DFT results

Crystal, Symmetry, System, Functional, Remark, Result
Sc2HfTiAs4, "P2/m, monoclinic", -, r²SCAN, -, incompressibility 102 GPa
TlNbO3, "R3m, rhombohedral", -, GGA-PBEsol, -, single-crystal elastic constant C44 16.89 GPa
Sc3AuC, Imma, -, r²SCAN, -, "bare plasma frequency ω_pl 2.27 eV; RMS Fermi velocity 2.23 ×10⁵ m/s; product of resistivity and mean free path 25.6 ×10⁻¹⁶ Ω m²; ω_p,min 1.91 eV; largest intraband plasma frequency 2.61 eV; ρλ product along the best axis 20.6 ×10⁻¹⁶ Ω m²"
CdC10N2H8I2, Cmmm, -, r2SCAN and r2SCAN+rVV10, has imaginary modes, wavenumber of the highest-lying longitudinal polar phonon 3205 1/cm
LaSn5, "Immm, orthorhombic", -, r²SCAN, -, nearest-neighbour spacing d(Sn–Sn) 2.96 Å; distance between the nearest lanthanum and tin atoms 3.44 Å
InGa3Sb4, "P-43m, cubic", -, "the study of doping limits (r2SCAN+rVV10, against HSE06's band edges)", -, "upper limit of the Fermi level under n-type doping, measured down from the CBM -0.50 eV; lowest Fermi level attainable by p-type doping, referenced to the VBM -0.75 eV"
InS, "P-6m2, hexagonal", mobile holes (h⁺), r2SCAN with spin–orbit coupling, -, "Seebeck coefficient (1e+18 cm⁻³ doping, 900 K) 603 uV/K; Seebeck coefficient (1e+19 cm⁻³ doping, 900 K) 406 uV/K; Seebeck coefficient (1e+20 cm⁻³ doping, 900 K) 214 uV/K"
ZnCl2, Pna21, -, r2SCAN+rVV10, without LO-TO splitting, highest phonon wavenumber at q = 0 (without LO–TO splitting) 315 1/cm
HfZr2NiRh2In3, "Amm2, orthorhombic", -, r²SCAN, -, optical reflectivity R at 450 nm 51 %; optical reflectivity R at 550 nm 55 %; optical reflectivity R at 633 nm 52 %; optical reflectivity R at 650 nm 54 %
SrZnTeO5, "C2/c, monoclinic", -, r²SCAN, -, energy separation between the two highest valence bands 0.01 eV
AgIr4S8, "C2/m, monoclinic", -, r²SCAN, -, electronic DOS at the Fermi energy 0.32 per eV per atom
CuTaS3, P21/m, -, r2SCAN+rVV10, -, distance between the nearest copper and sulfur atoms 2.23 Å; distance between the nearest tantalum and sulfur atoms 2.26 Å